{"compound": "Nb0.71La0.29O2.21 glass", "method": "r²SCAN+rVV10", "remark": "a learned potential made the glass", "dielectric constant (electronic part)": 4.51, "static dielectric constant": 23.6}